| Formula | Space group | System | Functional | Remark | Result |
|---|---|---|---|---|---|
| Ag2CdSnSeS3 | Cm | Ni on Sn's site, in the growth that favours it most | r²SCAN+rVV10 with HSE06 band edges | further charges may be stable | formation energy at the VBM for charge state +2 1.89 eV; formation energy at the VBM for charge state -1 2.34 eV; formation energy at the VBM for charge state -2 3.61 eV |
| La3Ni4Sn4 | Immm | - | r2SCAN meta-GGA | - | La 5d orbital occupancy per atom 2.1; band center ε_5d − E_F of occupied La states -2.11 eV; La 4f orbital occupancy per atom 0.2; band center ε_4f − E_F of occupied La states -1.38 eV; Ni 3d orbital occupancy per atom 8.9; band center ε_3d − E_F of occupied Ni states -1.52 eV |
| CdBr2 | - | sheet, +2% uniaxial strain in its plane, at right angles to a shortest lattice vector, other dimensions held | BLYP | - | lowest zone-centre optic mode frequency (negative when imaginary) 60.65 1/cm |
| Mg3PBr3 | Pm | - | PBEsol+D3(BJ) | doubtful: it includes the strain energy of another functional's geometry | formation energy from the elements -1.20 eV atom⁻¹ |
| Ba5PtAs2O | Cmc2_1 | - | r²SCAN+rVV10 | - | incompressibility 33 GPa |
| BaSrSb2As2 | Pm | - | r²SCAN+rVV10 | - | average Bader volume per Ba atom 27.7 Å³; average Bader volume per Sr atom 19.9 Å³; average Bader volume per Sb atom 36.4 Å³; average Bader volume per As atom 31.0 Å³ |
| Mg2Pd3Al9 | C2/c | - | r2SCAN meta-GGA | - | atomic volume 16.4 Å³/atom |
| CdRh2O4 | Fd-3m | (100) surface plane, terminated by half a layer of Cd over 2 O | r2SCAN meta-GGA | - | vertical relaxation of surface cadmium (negative towards the centre of the slab) -0.60 Å |
| BaAg3Al | Cmcm | - | r2SCAN meta-GGA | - | atomic volume 23.1 Å³/atom |
| CuInMo2O8 | C2/c | - | r²SCAN shifted to the HSE06 gap | - | calculated offset of the absorption onset above the band gap 0.11 eV; threshold energy for direct absorption of 10 per micrometer 1.41 eV; α at 589 nm (direct transitions only) 25 per μm; theoretical maximum power conversion efficiency of a 0.5 μm thick solar cell from direct absorption 29.5 % |
| KTlSSe | I2_12_12_1 | - | r2SCAN meta-GGA | - | formation energy from the elements -0.77 eV atom⁻¹ |
| Na2PbP4O12 | P4/nbm | - | r2SCAN meta-GGA | - | hull distance 1 meV/atom; energy of cohesion 5.07 eV atom⁻¹; theoretical density 3.85 g/cm³; formation energy with SOC -2.285 eV atom⁻¹ |
| Mg2Ir5GaSi2 | P4/mbm | - | r2SCAN meta-GGA | - | iridium 5d density of states at the Fermi energy per eV per iridium atom 0.37; gallium 4s density of states at the Fermi energy per eV per gallium atom 0.032; gallium 4p density of states at the Fermi energy per eV per gallium atom 0.24; silicon 3p density of states at the Fermi energy per eV per silicon atom 0.13 |
| Sm2SiO4Se | Pbcm | Si 2p core level, reference: silicon, in space group 227 | r2SCAN meta-GGA | - | binding energy below the valence band edge 101.40 eV; core-level shift 2.61 eV; initial-state shift 0.84 eV; core-level shift due to final-state effects 1.77 eV |
| Cs2LiPO4 | Cmc21 | electrons | r²SCAN + spin-orbit coupling | - | peak thermoelectric power factor per relaxation time at 300 K 2.8 ×10¹⁰ W/(m K² s); peak thermoelectric power factor per relaxation time at 600 K 7.5 ×10¹⁰ W/(m K² s); peak thermoelectric power factor per relaxation time at 900 K 13 ×10¹⁰ W/(m K² s) |
| BaGa2Te4 | Cccm | - | r²SCAN+rVV10 | - | hull distance 0.0 meV/atom; energy of cohesion 3.55 eV atom⁻¹; theoretical density 5.35 g/cm³; formation energy with SOC -0.924 eV atom⁻¹ |
| quadruple perovskite HoCu3Mn4O12 | - | - | HSE06 hybrid DFT | 4f levels left out | calculated energy gap for one spin direction 3.35 eV |
| Rb2CeBr2Cl4 | I4/mmm | - | HSE06 hybrid DFT | - | calculated minimum direct band gap 2.94 eV; calculated band gap in the presence of spin-orbit coupling 2.68 eV; calculated smallest same-k valence-to-conduction gap with SOC 2.73 eV |
| antiperovskite Ba3SnO | - | - | HSE06 + spin-orbit coupling | - | electrical conductivity per relaxation time σ/τ of the undoped material at 300 K 1.4 ×10¹⁸ per Ω m s; electrical conductivity per relaxation time σ/τ of the undoped material at 600 K 4.4 ×10¹⁸ per Ω m s; electrical conductivity per relaxation time σ/τ of the undoped material at 900 K 7.6 ×10¹⁸ per Ω m s |
| PbLa2O4 | R-3m | - | r²SCAN+U | - | rigidity modulus 43 GPa; elastic modulus (E) 114 GPa |
| Sr3Pd3Ga8 | Immm | - | r2SCAN meta-GGA | - | DOS at E_F 0.26 per eV per atom |
| UMn2Ge2 | I4/mmm | - | PBEsol+SOC | - | highest spin moment of any atom 1.878 μ_B; maximum absolute local orbital moment 2.210 μ_B |
| FrKHfO3 | Cmcm | - | r2SCAN meta-GGA | - | hull distance 0.0 meV/atom; theoretical density 6.67 g/cm³; formation energy with SOC -2.695 eV atom⁻¹ |
| SrY2Ag2 | P4/mbm | - | r2SCAN meta-GGA | - | EFG tensor eigenvalue V_zz for Sr 5.87 ×10²¹ V/m²; asymmetry parameter of the electric field gradient at Sr 0.00; Sr quadrupolar coupling constant C_Q (absolute value) 43.3 MHz; highest Sr NQR frequency 7.22 MHz; EFG tensor eigenvalue V_zz for Y 6.38 ×10²¹ V/m²; asymmetry parameter of the electric field gradient at Y 0.28 |